Ti-Ta-Mn-Os compound Ti2TaMnOs4 (I4/mmm)
functional: r2SCAN meta-GGA
net magnetic moment: 3.78 μB per formula unit